Computed values

[DFT (r2SCAN)] orthorhombic MoTi in No. 65: volume per atom = 16 Å³ per atom
[hybrid DFT (HSE06)] tetragonal KHBr2 in No. 140, +1.5% shear strain between [001] and [100]: theoretical smallest direct gap = 5.563 eV, hole effective mass mh* harmonically averaged over directions = 1.093 m_e, strain energy Es = 0.089 meV/atom, shear stress = 0.065 GPa
[DFT (r2SCAN)] orthorhombic PtCa2O4 in No. 65: volume per atom = 14 Å³ per atom
[DFT-PBEsol] orthorhombic Mo5Al in No. 65, -0.75% biaxial strain in the (010) plane: density of electronic states g(E) within roughly 0.2 eV on either side of the Fermi level = 0.772 states/eV per atom, strain energy Es = 1.601 meV/atom, mean in-plane normal stress in the tension-positive convention = -2.368 GPa
[DFT (r2SCAN)] Ti4Cd3 in I4/mmm: theoretical electronic band gap = 0.0 eV
[DFT (r2SCAN)] hexagonal SnNi5Nd in No. 194: number of 5d electrons per neodymium atom in filled states = 2.6, neodymium 5d band centre (filled states only, Fermi level at zero) = -2.93 eV, number of 3d electrons per nickel atom in filled states = 8.9, nickel 3d band centre (filled states only, Fermi level at zero) = -1.88 eV, number of 5s electrons per tin atom in filled states = 1.4, tin 5s band centre (filled states only, Fermi level at zero) = -8.29 eV
[DFT (r2SCAN)] Ni5GaSe8 in F-43m: formation energy from the elements = -0.4 eV/atom
[r²SCAN+rVV10] tetragonal CdBaAsF in No. 129: density = 6.21 g/cm3, energy relative to competing phases = -31 meV/atom, E_coh per atom = 3.99 eV/atom
[DFT (LDA)] rhombohedral Al2BiLaO6 in No. 146: formation energy from the elements = -3.2 eV/atom
[r²SCAN+rVV10] hexagonal Sr (10-10) deposited on cubic InP (111)A, fit 2: shortest nearest-neighbor distance across the interface = 2.72 angstrom, interfacial dipole energy = -2.23 eV
[r²SCAN+rVV10] RbCaBiBr6 in P312: bulk modulus K = 14 GPa
[r²SCAN+rVV10 with HSE06 band edges] I-42d SiO2(110) on Pnma PbCl2(001): valence band offset of SiO2 with respect to PbCl2 = -1.88 eV